rhombohedral Sc<sub>2</sub>SbTe [#166]; HSE06; D(E) averaged from about 0.2 eV below to about 0.2 eV above E<sub>F</sub> 0.415 states/eV per atom; mean Fermi velocity ⟨v<sub>F</sub>⟩ 6.074 10⁵ m/s
orthorhombic TaMoN<sub>2</sub> [#51]; WC; D(E) averaged from about 0.2 eV below to about 0.2 eV above E<sub>F</sub> 0.453 states/eV per atom
orthorhombic NbV<sub>2</sub>Si [#40], +1% biaxial strain in (100), no Poisson relaxation; LDA; D(E) averaged from about 0.2 eV below to about 0.2 eV above E<sub>F</sub> 1.455 states/eV per atom
ZrTiCoPd, (110) film, about 8 Å thick (on the ordered crystal's own axes), with Ir for the outermost Co; PBEsol; D(E) averaged from about 0.2 eV below to about 0.2 eV above E<sub>F</sub> 0.842 states/eV per atom
rhombohedral InPSnS [#160]; OFR2; D(E) averaged from about 0.2 eV below to about 0.2 eV above E<sub>F</sub> 0.169 states/eV per atom; mean Fermi velocity ⟨v<sub>F</sub>⟩ 4.883 10⁵ m/s
hexagonal Zr<sub>3</sub>CoNi<sub>2</sub>Zn<sub>3</sub> [#189]; PBEsol; D(E) averaged from about 0.2 eV below to about 0.2 eV above E<sub>F</sub> 0.844 states/eV per atom; electron spin polarization in an energy window around E<sub>F</sub> -4.58 %; polycrystalline shear modulus in the Voigt-Reuss-Hill approximation 43.19 GPa; Young's modulus (Voigt–Reuss–Hill average) 118.1 GPa; C<sub>11</sub> 200.6 GPa; C<sub>12</sub> 118.8 GPa
monoclinic Y<sub>5</sub>CS<sub>5</sub>(100) [#12], 11.5 Å slab; HSE12; D(E) averaged from about 0.2 eV below to about 0.2 eV above E<sub>F</sub> 0.170 states/eV per atom
monoclinic PtNb<sub>2</sub>Se<sub>6</sub> [#12]; r2SCAN+D3(BJ); D(E) averaged from about 0.2 eV below to about 0.2 eV above E<sub>F</sub> 0.509 states/eV per atom
cubic TiPdZnIn [#216]; r²SCAN; D(E) averaged from about 0.2 eV below to about 0.2 eV above E<sub>F</sub> 0.501 states/eV per atom; mean Fermi velocity ⟨v<sub>F</sub>⟩ 4.099 10⁵ m/s; intraband plasma frequency ω<sub>p</sub> (isotropic average) 4.184 eV; orientationally averaged ρλ figure of merit 13.69 10⁻¹⁶ Ω m²
B19 VPt; PBEsol; D(E) averaged from about 0.2 eV below to about 0.2 eV above E<sub>F</sub> 0.945 states/eV per atom; mean Fermi velocity ⟨v<sub>F</sub>⟩ 3.324 10⁵ m/s; intraband plasma frequency ω<sub>p</sub> (isotropic average) 5.143 eV; orientationally averaged ρλ figure of merit 7.755 10⁻¹⁶ Ω m²
SrCaIr4Ge4 [Cmmm], +1.5% biaxial strain in the (001) plane; SCAN; D(E) averaged from about 0.2 eV below to about 0.2 eV above E<sub>F</sub> 0.246 states/eV per atom; strain energy 6.190 meV atom⁻¹; mean biaxial stress (tension positive) 3.589 GPa
LaIrAs [I41md], -4.5% uniaxial strain along [100]; BLYP (remark: doubtful: the average over energy may be far from the value at the Fermi level itself, and can even change the other way); D(E) averaged from about 0.2 eV below to about 0.2 eV above E<sub>F</sub> 0.557 states/eV per atom